compound & space group & method & cell volume per atom [Å³ per atom] \\
\hline
CsNa2TaO4 & P3_121 & DFT (r2SCAN) & 18.4 \\